KRu2P2 (space group I4/mmm, tetragonal)
functional: r2SCAN
plasma frequency: 3.51 eV
rms Fermi velocity: 4.66 ×10⁵ m/s
resistivity times mean free path: 19.2 ×10⁻¹⁶ Ω m²
lowest plasma frequency: 2.37 eV
highest plasma frequency: 3.95 eV
resistivity times mean free path along best axis: 15.4 ×10⁻¹⁶ Ω m²

LaNi3Si2 (space group Imma)
functional: r2SCAN
bulk modulus: 147 GPa

Be2C (space group Fm-3m, cubic)
functional: r2SCAN
highest polar longitudinal frequency: 954 cm-1

Li4HfVO6 (space group C2, monoclinic)
functional: HSE06
theoretical least direct gap: 3.12 eV
theoretical band gap with spin-orbit coupling: 3.07 eV

Co3Ni (space group Pm-3m, cubic)
functional: r2SCAN
field gradient Vzz (Co): 0.68 ×10²¹ V/m²
field gradient's asymmetry (Co): 0.00
quadrupole coupling size (Co): 6.86 MHz
highest NQR line (Co): 1.47 MHz
field gradient Vzz (Ni): 0.00 ×10²¹ V/m²

Ti12Zn3Sn (space group Im-3m, cubic)
functional: SG4
density of states within about 0.4 eV of the Fermi level: 1.159 states/eV per atom
energy of mixing from Ti3Sn and Ti3Zn in the Pm-3m structure: -5.536 meV/atom

BeZnSi2Sb4 (space group I-4, tetragonal)
functional: PET-MAD-S 1.6 (machine-learned potential)
formation energy: 0.01 eV/atom

orthorhombic BaGeO3, N_O center, 4a position with (x, y, z) = (0.21, 0.29, 0.95)
functional: r²SCAN with HSE06 band edges
remark: further charges may be stable
emission width at 300 K (electron capture at charge 0): 0.69 eV

Mn2Zn (space group Cmcm)
functional: r2SCAN
mean Bader basin volume (Mn): 13.7 Å³
mean Bader basin volume (Zn): 15.4 Å³

Ca2MgP2 (space group Cmc2_1, orthorhombic)
functional: r2SCAN
electron density of states mass: 0.56 m_e
effective density of conduction states at 300 K: 1.1e+19 per cm³
distance to the next conduction band: 0.94 eV
hole mass: 1.0 m_e
hole density of states mass: 1.7 m_e
effective density of valence states at 300 K: 5.8e+19 per cm³

FeIn2Se4 (space group I-4, tetragonal)
functional: r²SCAN+rVV10
distance to the next valence band of its spin: 0.87 eV

Zr2PtAl3 (space group P6_3/mmc, hexagonal)
functional: r2SCAN
bulk modulus: 145 GPa

CuAu-ordered CuInS2 (space group P-4m2, tetragonal)
functional: HSE06
hole mass (harmonic mean over directions): 0.372 m_e
experimental value: CuInS2 (roquesite, I-42d): hole mass 1.3 m_e (Hall effect)

Nb4GeC2N (space group P-6m2, hexagonal)
functional: r2SCAN
permittivity at 633 nm (ε1): 0.28
permittivity at 633 nm (ε2): 21

Pd6NiAl2 (space group Fmmm, orthorhombic)
functional: PBEsol+DMFT
largest lasting moment of a d shell in the paramagnet: 0.674 μB
largest instantaneous moment of a d shell: 1.044 μB

NaTlFe2Br8 (space group C2/m, monoclinic)
functional: r²SCAN+U+rVV10
elastic constant (C11): 17.6 GPa
elastic constant (C12): 5.9 GPa
elastic constant (C13): 9.1 GPa
elastic constant (C22): 25.1 GPa
elastic constant (C23): 12.7 GPa
elastic constant (C33): 17.2 GPa

rock-salt HfN (space group Fm-3m), (100) surface
functional: the study of adsorption in HSE06 (starting from r²SCAN's structures)
adsorption energy of H by HSE06: -0.66 eV
adsorption energy of Cl by HSE06: -2.65 eV
adsorption energy of H less that of Cl by HSE06: 1.99 eV

CuInZrS3 (space group P2_1/m, monoclinic)
functional: r2SCAN
bulk modulus: 41 GPa

Zr5Ge3 (space group P63/mcm), (0001) surface, ending in half a plane of Zr over Zr3Ge3
functional: r2SCAN
surface energy: 1.78 J/m2

FeB-type HfSi, under 7.5 GPa pressure
functional: PBEsol
lowest optical phonon at the zone centre (negative if imaginary): 119.7 cm⁻¹

Mg5PbSSe5 (space group R3, rhombohedral)
functional: HSE06
formation energy: -1.23 eV/atom

In3Te2Se (space group I4/mmm, tetragonal)
functional: r²SCAN+rVV10
formation energy: -0.43 eV/atom

Zn2TeSe (space group R3m), interstitial Te
functional: r²SCAN+rVV10 with HSE06 band edges
unpaired electrons (charge +1): 1
unpaired electrons (charge 0): 0.00

YFeRh4Ga2(1 0 0) surface (space group P4/mmm, tetragonal), YRh2Ga termination above FeRh2Ga
functional: r2SCAN
work function: 3.70 eV